Crystal & Space group & Case & Theory & Remark & Result \\
\hline
BaSr$_3$Ge$_2$ & No. 26 & - & r2SCAN + spin-orbit coupling & The undoped crystal's own electrons and holes change the coefficient by 10 μV/K or more up to 10¹⁸ per cm³ at 600 K and up to 10¹⁹ at 900 K, and the second set's often at heavier doping and lower temperature too. Those values, of which some even have their sign reversed, hang on the gap, and on giving electrons and holes the same relaxation time. r2SCAN usually makes a gap too narrow. HSE06 gives these bands a gap of 0.54 eV & Seebeck tensor component S$_{cc}$ at 300 K without doping -355 uV/K; Seebeck tensor component S$_{cc}$ at 600 K without doping -168 uV/K; Seebeck tensor component S$_{cc}$ at 900 K without doping -138 uV/K \\
HgZn$_5$S$_6$ & No. 156 & - & DFT-HSE06 & - & calculated direct band gap 1.984 eV \\
Cs2Au2Hg & I4/mmm & - & DFT-r2SCAN & - & magnetic moment per atom 0.0 μB/atom \\
SrMnCl$_4$ & No. 141 & - & r2SCAN+U+rVV10 & - & m*$_{DOS}$ (electrons) 1.2 m₀; effective density of states for electrons at T = 300 K 3.3e+19 cm⁻³; energy of the next same-spin conduction band above the lowest conduction band 0.13 eV; m$_h$* 5.1 m₀; density-of-states mass m$_d$* for holes 11 m₀; VB effective density of states at 300 K 8.9e+20 cm⁻³ \\
Ti2Fe2IrPtGa2 & P-4m2 & - & DFT-r2SCAN & - & stiffness coefficient c$_{11}$ 306 GPa; stiffness coefficient c$_{12}$ 85.0 GPa; stiffness coefficient c$_{13}$ 150 GPa; stiffness coefficient c$_{33}$ 237 GPa; stiffness coefficient c$_{44}$ 116 GPa; stiffness coefficient c$_{66}$ 63.0 GPa \\
SiGe(110)–Y$_3$Au$_2$ interface & - & - & DFT-r2SCAN & - & γ$_{int}$ -0.69 J/m² \\
Cu$_2$TeSe & No. 160 & - & DFT-r2SCAN & - & real permittivity ε′ at 633 nm -5.8; imaginary relative permittivity (2nk) at 633 nm 1.8 \\
C$_{13}$H$_{15}$BrO$_3$ & No. 4 & - & r2SCAN+rVV10 & - & average partial charge on carbon by Bader partitioning 0.18 e; average partial charge on hydrogen by Bader partitioning 0.08 e; average partial charge on oxygen by Bader partitioning -1.15 e; average partial charge on bromine by Bader partitioning -0.08 e \\
wolframite InNbO$_4$ & - & antisite In on the Nb sublattice & DFT-HSE06 & - & (0/1-) charge transition level above the VBM 1.19 eV; (0/1-) charge transition level below the CBM 3.69 eV; (1-/2-) charge transition level above the VBM 1.40 eV; (1-/2-) charge transition level below the CBM 3.47 eV \\
CaTi$_2$O$_5$ & No. 59 & p-type carriers & r2SCAN + spin-orbit coupling & - & absolute Seebeck coefficient S(T = 900 K) at doping level N = 1e+18 cm⁻³ 865 uV/K; absolute Seebeck coefficient S(T = 900 K) at doping level N = 1e+19 cm⁻³ 666 uV/K; absolute Seebeck coefficient S(T = 900 K) at doping level N = 1e+20 cm⁻³ 468 uV/K; absolute Seebeck coefficient S(T = 900 K) at doping level N = 1e+21 cm⁻³ 272 uV/K \\
C$_{20}$H$_{20}$N$_2$O$_8$Zn & No. 2 & - & DFT-HSE06 & - & calculated bandgap in the monolayer limit 2.85 eV \\
CuInZrTe3 & P21/m & - & r2SCAN+rVV10 & - & distance to the convex hull 67 meV/atom; atomization energy per atom 3.99 eV atom⁻¹; crystallographic density D$_x$ 6.40 g/cm³; spin-orbit-corrected formation energy per atom -0.599 eV atom⁻¹ \\
Rb3Tl3CrBr8 & C2/m & - & r2SCAN+U+rVV10 & - & ⟨V$_{Bader}$⟩(Rb) 28.6 Å^3; ⟨V$_{Bader}$⟩(Tl) 33.6 Å^3; ⟨V$_{Bader}$⟩(Cr) 13.3 Å^3; ⟨V$_{Bader}$⟩(Br) 40.5 Å^3 \\
ullmannite-type IrSbSe & No. 198 & - & r2SCAN+rVV10 & - & mean atomic volume 20 A^3/atom \\
K$_2$Pd$_3$Se$_4$ & No. 70 & 300 K & r2SCAN+rVV10 & - & cubic-to-harmonic force ratio in percent at classical thermal displacements 23; Γ$_{4ph}$ as a percentage of Γ$_{total}$ for heat-carrying phonons 15; percentage of lattice thermal conductivity from wave-like tunnelling 11 \\
Na$_2$CdIrF$_8$ & No. 65 & - & DFT-HSE06 & - & largest sphere-integrated Ir moment magnitude 0.54 μB \\
Fe$_2$As$_3$ & No. 167 & - & DFT-r2SCAN & - & AFM ordering temperature (T$_N$) 588 K; magnetic ordering temperature in the mean-field approximation 813 K; Weiss temperature 207 K; magnon band width 505 meV; speed of the fastest magnons 58 km/s \\
InGeTe$_3$ & No. 148 & - & r2SCAN + spin-orbit coupling & The undoped crystal's own electrons and holes change the coefficient by 10 μV/K or more up to 10¹⁹ per cm³ at 900 K, and the second set's often at heavier doping and lower temperature too. Those values hang on the gap, and on giving electrons and holes the same relaxation time. r2SCAN usually makes a gap too narrow. HSE06 gives these bands a gap of 0.95 eV & intrinsic charge-carrier density (n$_i$, 600 K) 5.2e+16 cm⁻³; intrinsic charge-carrier density (n$_i$, 900 K) 1.6e+18 cm⁻³ \\
Mg5B2 & Cmmm & - & DFT-r2SCAN & - & magnetic moment per atom 0.0 μB/atom \\
Y$_2$Rh$_3$CuGe$_4$ & No. 115 & - & DFT-r2SCAN & - & mean atomic volume 17 A^3/atom \\
RbTl3Pa2Se6 & C2/m & - & r2SCAN+rVV10 & - & E$_f$ -1.2 eV atom⁻¹ \\
Ti$_4$Ta$_2$C$_5$ & No. 12 & (131) surface & DFT-r2SCAN & on (131), O next to Ta, H to C and Ta & dissociation barrier of adsorbed H$_2$O (r2SCAN) 0.43 eV; E$_{TS}$(H$_2$O dissociation, r²SCAN) -0.361 eV \\
Ca$_2$Au$_4$Zn$_5$ & No. 69 & - & DFT-r2SCAN & - & calculated E$_{gap}$ with SO coupling 0.00 eV \\
Ba$_3$ZnO$_4$ & No. 167 & - & DFT-PBEsol & - & mean atomic volume 18 A^3/atom \\